β-HgS (F-43m), at 3 GPa | DFT-PBEsol | bulk elastic modulus 74 GPa; vs experimental value: HgS (α (cinnabar), P3121) at ambient pressure: bulk modulus 19.4 GPa (298 K)
ZrSiC2 (P3m1) | MACE-MPA-0 (machine-learned potential) | bulk elastic modulus 146 GPa